DFT results

Ba2Se3 (Cmc2_1) by r2SCAN+D4 → unit cell volume 660.1 Å³, number of atoms in the cell 20
CoAg (R-3m) by PBEsol → unit cell volume (hexagonal axes, 6 atoms) 82.46 Å³, volume per atom 13.74 Å³
Al4PtRhCo (C2/m) by HSE06 → unit cell volume 391.9 Å³, number of formula units Z 4
Au3FrSeS (Cm) by PBEsol → unit cell volume (Z = 2) 358.3 Å³, volume per atom 29.86 Å³
Ni2Au2In3Sn (Pmm2) by PBEsol → unit cell volume 145.3 Å³, number of formula units Z 1
PbMnSi2O6 (C2) by r2SCAN+U → unit cell volume (40 atoms) 537.6 Å³
Na2PbB2O6 (R-3) by r²SCAN → unit cell volume (hexagonal axes, Z = 3) 374.2 Å³
Cr4W (I4/m) by r²SCAN → unit cell volume (10 atoms) 122.8 Å³
CuCdSr4P2As2 (Pm) by HSE06 → unit cell volume 285.0 Å³, number of atoms in the cell 10
ordered Mg0.25Zn0.75Cl2 (Immm) by PBEsol → unit cell volume (24 atoms) 498.2 Å³, volume per atom 20.76 Å³
laihunite (Fe3Si2O8) by r2SCAN+U → unit cell volume (26 atoms) 286.3 Å³
InZnY2 (P4/mmm) by r²SCAN → unit cell volume 97.98 Å³, number of formula units Z 1
ZnCuPt (I4mm) by LDA → unit cell volume 76.14 Å³, number of formula units Z 2
ZnCdMgS2O (Cmc2_1) by PBE → unit cell volume 456.0 Å³, number of formula units Z 4
ZrHf3Si4 (Pmm2) by PBE → unit cell volume (8 atoms) 143.6 Å³, volume per atom 17.95 Å³
MgSi2Se5 (I-4m2) by r2SCAN+rVV10 → unit cell volume 387.7 Å³, number of formula units Z 2
ordered SrIrGe0.5Si0.5 (P4mm) by r²SCAN → unit cell volume (6 atoms) 149.7 Å³
NiCo2Ge2 (R3m) by PBEsol → unit cell volume (hexagonal axes, 15 atoms) 174.9 Å³
Sr2YCu3O7 (Pmmm) by r²SCAN → unit cell volume 161.5 Å³, number of formula units Z 1
NiPdGe2 (Pmc2_1) by PBEsol → unit cell volume 115.8 Å³, number of atoms in the cell 8
BaCaZr2O6 (Cmcm) by MACE-MPA-0 (machine-learned potential) → unit cell volume (40 atoms) 579.8 Å³
SnSi4C5 (P3m1) by PBE → unit cell volume 116.0 Å³, number of formula units Z 1
ScLa4Te5 (R-3m) by r2SCAN+rVV10 → unit cell volume (hexagonal axes, 30 atoms) 956.4 Å³, volume per atom 31.88 Å³
SrO (P6_3/mmc) by WC → unit cell volume (4 atoms) 65.96 Å³, volume per atom 16.49 Å³